{"compound": "Sc6Mn5Al7", "space_group": "P63/mcm", "method": "r2SCAN meta-GGA", "states at the Fermi level per eV per atom of its element (Sc 3d)": 0.97, "states at the Fermi level per eV per atom of its element (Mn 3d)": 0.69, "states at the Fermi level per eV per atom of its element (Al 3p)": 0.25}
{"compound": "La3Mg4Si4", "space_group": "Immm", "method": "r2SCAN meta-GGA", "states at the Fermi level per eV per atom of its element (La 5d)": 1.06, "states at the Fermi level per eV per atom of its element (La 4f)": 0.072, "states at the Fermi level per eV per atom of its element (Si 3p)": 0.14}
{"compound": "Hf2IrZr", "space_group": "P4/mmm", "method": "r2SCAN meta-GGA", "states at the Fermi level per eV per atom of its element (Hf 5d)": 0.75, "states at the Fermi level per eV per atom of its element (Zr 4d)": 0.61, "states at the Fermi level per eV per atom of its element (Ir 5d)": 0.62}
{"compound": "AlAu5Sr2", "space_group": "I4mm", "method": "r2SCAN meta-GGA", "states at the Fermi level per eV per atom of its element (Sr 4d)": 0.45, "states at the Fermi level per eV per atom of its element (Au 5d)": 0.064, "states at the Fermi level per eV per atom of its element (Al 3p)": 0.56}
{"compound": "Al2BIr6", "space_group": "Fm-3m", "method": "r2SCAN meta-GGA", "states at the Fermi level per eV per atom of its element (Ir 5d)": 0.51, "states at the Fermi level per eV per atom of its element (Al 3p)": 0.11, "states at the Fermi level per eV per atom of its element (B 2p)": 0.099}
{"compound": "Rh4SiZn3", "space_group": "I4/mmm", "method": "r2SCAN meta-GGA", "states at the Fermi level per eV per atom of its element (Rh 4d)": 0.40, "states at the Fermi level per eV per atom of its element (Zn 3d)": 0.014, "states at the Fermi level per eV per atom of its element (Si 3p)": 0.14}
{"compound": "Ir2SnP", "space_group": "P21/c", "method": "r2SCAN meta-GGA", "states at the Fermi level per eV per atom of its element (Ir 5d)": 0.032, "states at the Fermi level per eV per atom of its element (Sn 5s)": 0.006, "states at the Fermi level per eV per atom of its element (Sn 5p)": 0.010, "states at the Fermi level per eV per atom of its element (P 3p)": 0.019}
{"compound": "Co2TiY", "space_group": "P4/mmm", "method": "r2SCAN meta-GGA", "states at the Fermi level per eV per atom of its element (Y 4d)": 0.49, "states at the Fermi level per eV per atom of its element (Ti 3d)": 0.40, "states at the Fermi level per eV per atom of its element (Co 3d)": 0.25}
{"compound": "MgTiZn2", "space_group": "P4/mmm", "method": "r2SCAN meta-GGA", "states at the Fermi level per eV per atom of its element (Ti 3d)": 0.81, "states at the Fermi level per eV per atom of its element (Zn 3d)": 0.008}
{"compound": "SrLaIr", "space_group": "P21/m", "method": "r2SCAN meta-GGA", "states at the Fermi level per eV per atom of its element (Sr 4d)": 0.37, "states at the Fermi level per eV per atom of its element (La 5d)": 0.45, "states at the Fermi level per eV per atom of its element (La 4f)": 0.034, "states at the Fermi level per eV per atom of its element (Ir 5d)": 0.12}
{"compound": "Fe2InY", "space_group": "Pmma", "method": "r2SCAN meta-GGA", "states at the Fermi level per eV per atom of its element (Y 4d)": 0.63, "states at the Fermi level per eV per atom of its element (Fe 3d)": 0.60, "states at the Fermi level per eV per atom of its element (In 5s)": 0.035, "states at the Fermi level per eV per atom of its element (In 5p)": 0.34}
{"compound": "BaCuGaSr", "space_group": "R3m", "method": "r²SCAN+rVV10", "states at the Fermi level per eV per atom of its element (Ba 5d)": 0.90, "states at the Fermi level per eV per atom of its element (Sr 4d)": 0.62, "states at the Fermi level per eV per atom of its element (Cu 3d)": 0.11, "states at the Fermi level per eV per atom of its element (Ga 4s)": 0.034, "states at the Fermi level per eV per atom of its element (Ga 4p)": 1.04}